{"compound": "MgCd3S4", "space_group": "R3m", "method": "HSE06", "formation energy per atom [eV/atom]": -0.9}
{"compound": "Ga(IO3)3", "space_group": "P63, no. 173", "system": "Si_Ga defect, Δμ from equilibrium with the host's decomposition products", "method": "r2SCAN with HSE06 band edges", "remark": "further charges may be stable", "charge-state +1 formation energy (EF at the VB maximum) [eV]": -0.40}